r2SCAN+rVV10 predicts that Sr3Se8 (space group P21/c, No. 14) has a modulus of rigidity (G) of 16 GPa and a Young modulus of 42 GPa.